Crystal; Symmetry; Method; Remark; Result
Pa₂MgRb₂Se₆; C2/m, monoclinic; r²SCAN+rVV10; -; "energy above the convex hull 30 meV per atom; cohesive energy E_c 4.63 eV/atom; density 5.23 g cm⁻³; heat of formation with spin-orbit effects included -1.587 eV/atom"
CeLi₂KI₆; R3, rhombohedral; r²SCAN+U; -; "energy above the convex hull 41 meV per atom; density 4.03 g cm⁻³"
NbSr₂O₃N; Cmcm, orthorhombic; r²SCAN; -; "energy above the convex hull 0.0 meV per atom; cohesive energy E_c 6.03 eV/atom; density 5.29 g cm⁻³"
AgTlNa₂Cl₆; R3, rhombohedral; r²SCAN+rVV10; -; "energy above the convex hull 0.0 meV per atom; cohesive energy E_c 2.94 eV/atom; density 3.86 g cm⁻³; heat of formation with spin-orbit effects included -1.361 eV/atom"
ScDy₂Cs₃Te₆; C2/m, monoclinic; r²SCAN+rVV10; 4f levels left out; "energy above the convex hull 6 meV per atom; density 5.65 g cm⁻³; heat of formation with spin-orbit effects included -1.585 eV/atom"
sodium hydrogen phosphoramidate (NaPO₃NH₃); P6₃, hexagonal; r²SCAN; -; "energy above the convex hull 0.0 meV per atom; cohesive energy E_c 4.29 eV/atom; density 2.31 g cm⁻³"
Na3CeAc2S6; C2/m; r²SCAN+rVV10; -; "energy above the convex hull 8 meV per atom; cohesive energy E_c 4.91 eV/atom; density 4.53 g cm⁻³; heat of formation with spin-orbit effects included -2.090 eV/atom"
SeF; P1, triclinic; r²SCAN+rVV10; -; "energy above the convex hull 33 meV per atom; cohesive energy E_c 2.91 eV/atom; density 3.98 g cm⁻³"